DFT results

| Crystal | Symmetry | Theory | Result |
|---|---|---|---|
| Ga₈RuSc₂ | No. 123 | r2SCAN meta-GGA | electric field gradient V_zz at Sc -0.53 ×10²¹ V/m²; Sc quadrupolar asymmetry parameter η_Q 0.00; modulus of the scandium nuclear quadrupole coupling e²Qq/h 2.80 MHz; frequency of the uppermost Sc NQR line 0.600 MHz |
| ThAsS | No. 129 | r2SCAN meta-GGA | electric field gradient V_zz at Th -7.58 ×10²¹ V/m²; Th quadrupolar asymmetry parameter η_Q 0.00; modulus of the thorium nuclear quadrupole coupling e²Qq/h 570 MHz; frequency of the uppermost Th NQR line 171 MHz; electric field gradient V_zz at As -20.9 ×10²¹ V/m²; As quadrupolar asymmetry parameter η_Q 0.00 |
| GaIn₆Mg₁₀ | No. 162 | r2SCAN meta-GGA | electric field gradient V_zz at In -7.80 ×10²¹ V/m²; In quadrupolar asymmetry parameter η_Q 0.95; modulus of the indium nuclear quadrupole coupling e²Qq/h 146 MHz; frequency of the uppermost In NQR line 22.4 MHz; electric field gradient V_zz at Ga -3.57 ×10²¹ V/m²; Ga quadrupolar asymmetry parameter η_Q 0.00 |
| ULa₂K₂Se₆ | No. 12 | r2SCAN+rVV10 | electric field gradient V_zz at K -0.96 ×10²¹ V/m²; K quadrupolar asymmetry parameter η_Q 0.10; modulus of the potassium nuclear quadrupole coupling e²Qq/h 1.41 MHz; frequency of the uppermost K NQR line 0.704 MHz; electric field gradient V_zz at La 5.67 ×10²¹ V/m²; La quadrupolar asymmetry parameter η_Q 0.05 |
| Rb2TlTcI8 | P2/m | r2SCAN+rVV10 | electric field gradient V_zz at Rb -4.19 ×10²¹ V/m²; Rb quadrupolar asymmetry parameter η_Q 0.17; modulus of the rubidium nuclear quadrupole coupling e²Qq/h 13.5 MHz; frequency of the uppermost Rb NQR line 6.79 MHz; electric field gradient V_zz at Tl 12.5 ×10²¹ V/m²; Tl quadrupolar asymmetry parameter η_Q 0.53 |
| Sr3GaN3 | P63/m | r2SCAN meta-GGA | electric field gradient V_zz at Sr 11.0 ×10²¹ V/m²; Sr quadrupolar asymmetry parameter η_Q 0.14; modulus of the strontium nuclear quadrupole coupling e²Qq/h 81.2 MHz; frequency of the uppermost Sr NQR line 13.5 MHz; electric field gradient V_zz at Ga 19.1 ×10²¹ V/m²; Ga quadrupolar asymmetry parameter η_Q 0.00 |
| Al₅NbTi₂ | No. 139 | r2SCAN meta-GGA | electric field gradient V_zz at Ti 2.84 ×10²¹ V/m²; Ti quadrupolar asymmetry parameter η_Q 0.00; modulus of the titanium nuclear quadrupole coupling e²Qq/h 17.0 MHz; frequency of the uppermost Ti NQR line 3.64 MHz; electric field gradient V_zz at Nb -3.01 ×10²¹ V/m²; Nb quadrupolar asymmetry parameter η_Q 0.00 |
| PtNiMg₄La₂ | No. 38 | r2SCAN meta-GGA | electric field gradient V_zz at Ni 5.87 ×10²¹ V/m²; Ni quadrupolar asymmetry parameter η_Q 0.45; modulus of the nickel nuclear quadrupole coupling e²Qq/h 23.0 MHz; frequency of the uppermost Ni NQR line 11.9 MHz |
| SnTl₂TeSe₅ | No. 36 | r2SCAN+rVV10 | electric field gradient V_zz at Sn -8.76 ×10²¹ V/m²; Sn quadrupolar asymmetry parameter η_Q 0.44; electric field gradient V_zz at Te -15.6 ×10²¹ V/m²; Te quadrupolar asymmetry parameter η_Q 0.27 |
| Pd₈CrMo₂ | No. 12 | r2SCAN meta-GGA | electric field gradient V_zz at Mo 1.87 ×10²¹ V/m²; Mo quadrupolar asymmetry parameter η_Q 0.46; modulus of the molybdenum nuclear quadrupole coupling e²Qq/h 0.995 MHz; frequency of the uppermost Mo NQR line 0.287 MHz; electric field gradient V_zz at Cr -1.04 ×10²¹ V/m²; Cr quadrupolar asymmetry parameter η_Q 0.96 |
| Ga₄V₈CN₃ | No. 164 | r2SCAN meta-GGA | electric field gradient V_zz at C 0.13 ×10²¹ V/m²; C quadrupolar asymmetry parameter η_Q 0.07 |
| Y2CrZnC | P4/mmm | r2SCAN meta-GGA | electric field gradient V_zz at Zn -0.61 ×10²¹ V/m²; Zn quadrupolar asymmetry parameter η_Q 0.00; modulus of the zinc nuclear quadrupole coupling e²Qq/h 1.80 MHz; frequency of the uppermost Zn NQR line 0.539 MHz; electric field gradient V_zz at C -2.70 ×10²¹ V/m²; C quadrupolar asymmetry parameter η_Q 0.00 |
| Ir₂CoMn | No. 119 | r2SCAN meta-GGA | electric field gradient V_zz at Mn -0.79 ×10²¹ V/m²; modulus of the manganese nuclear quadrupole coupling e²Qq/h 6.34 MHz; frequency of the uppermost Mn NQR line 1.82 MHz |
| ZnHgSeS | No. 160 | r2SCAN+rVV10 | electric field gradient V_zz at S -0.53 ×10²¹ V/m²; S quadrupolar asymmetry parameter η_Q 0.00; modulus of the sulfur nuclear quadrupole coupling e²Qq/h 0.882 MHz; frequency of the uppermost S NQR line 0.441 MHz |
| Ti4CrZn3 | P4/mmm | r2SCAN meta-GGA | electric field gradient V_zz at Cr 3.59 ×10²¹ V/m²; Cr quadrupolar asymmetry parameter η_Q 0.00; modulus of the chromium nuclear quadrupole coupling e²Qq/h 13.0 MHz; frequency of the uppermost Cr NQR line 6.51 MHz |
| Pd₂Ca₃Ba₂ | No. 12 | r2SCAN meta-GGA | electric field gradient V_zz at Ba -5.61 ×10²¹ V/m²; Ba quadrupolar asymmetry parameter η_Q 0.45; modulus of the barium nuclear quadrupole coupling e²Qq/h 32.0 MHz; frequency of the uppermost Ba NQR line 16.5 MHz; electric field gradient V_zz at Pd 4.60 ×10²¹ V/m²; Pd quadrupolar asymmetry parameter η_Q 0.88 |